1. Mg2VO3 in P-3m1: r2SCAN+U+rVV10 volume of the unit cell 56.76 Å³, number of formula units Z 1, volume per atom 9.460 Å³